First-principles data

Task: estimate the r2SCAN+rVV10 result for K₃NbWO₇ (space group Cmc2₁).
Answer: density 5.00 g/cm³, energy above competing phases 21 meV/atom and cohesive energy 5.71 eV/atom